| compound | symmetry | theory | result | expt. |
|---|---|---|---|---|
| L10 MnGa | P4/mmm | r2SCAN | maximum magnetic moment on an individual atom 3.45 μ_B; magnetisation μ$_{0M}$ 0.00 T; absolute spin polarisation at the Fermi level 0.00 %; magnetic energy difference ΔE = E$_{other}$ − E$_{FM}$ (lowest-energy other order) -75 meV per magnetic atom | MnGa (L1_0, P4/mmm): saturation magnetisation = 0.78 T |
| NbMn$_{2}$O$_{6}$ | No. 102 | r2SCAN+U | maximum magnetic moment on an individual atom 3.27 μ_B; magnetisation μ$_{0M}$ 0.86 T; magnetic energy difference ΔE = E$_{other}$ − E$_{FM}$ (lowest-energy other order) 10 meV per magnetic atom | - |